First-principles data

## tetragonal Hf2NiRh5 (#123)
DFT (r2SCAN) results
net magnetic moment μ: 0.00 Bohr magnetons per atom

## hexagonal NaAlSi2C3 (#194)
r2SCAN+rVV10 results
net magnetic moment μ: 0.00 Bohr magnetons per atom